r²SCAN run on ZrN (P63/mmc) finished: volume of the unit cell (Z = 2) = 50.24 Å³
PET-OMat-S (machine-learned potential) run on IrVZr (Imma) finished: unit cell volume = 198.9 Å³, number of formula units Z = 4, volume per atom = 16.57 Å³